First-principles data

Nb5Al3 in Cmmm was studied in DFT-PBEsol, where its cell volume (Z = 2) equals 268.0 Å³.
Within DFT-HSE06, SrCu2In2 in I4/mmm is found to have a cell volume of 226.7 Å³ and a number of atoms in the cell of 10.
monoclinic Ga2Ge2O7 in No. 14 was studied in MACE-MPA-0 (machine-learned potential), where its cell volume equals 273.2 Å³ and its number of atoms in the cell equals 22.
tetragonal Ga2AsN in No. 115 was studied in PET-OMAD-S (machine-learned potential), where its cell volume (4 atoms) equals 65.66 Å³.
K4ZnSb2 in R-3m was studied in PET-MAD-S 1.6 (machine-learned potential), where its cell volume (hexagonal axes) equals 895.4 Å³ and its number of atoms in the cell equals 21.
HfPdCuSi2 in I-4m2 was studied in r2SCAN+rVV10, where its cell volume equals 146.7 Å³ and its number of atoms in the cell equals 10.
Within DFT-r2SCAN, rhombohedral Ce3MgIr8 in No. 160 is found to have a cell volume (hexagonal axes, 36 atoms) of 640.4 Å³ and a volume per atom of 17.79 Å³.
Within LDA+SOC, tetragonal La2AsSe in No. 123 is found to have a cell volume of 109.2 Å³, a number of formula units Z of 1 and a volume per atom of 27.31 Å³.
Within DFT-PBE, cubic Al3In in No. 221 is found to have a cell volume (4 atoms) of 77.23 Å³.
orthorhombic LiCuS in No. 72 was studied in HSEsol, where its cell volume equals 362.2 Å³ and its number of formula units Z equals 8.
monoclinic PtSn3O5 in No. 15 was studied in r2SCAN+rVV10, where its cell volume (144 atoms) equals 1892 Å³.
Within DFT-PBEsol, WHfSi2 in Imm2 is found to have a cell volume of 126.5 Å³, a number of atoms in the cell of 8 and a volume per atom of 15.81 Å³.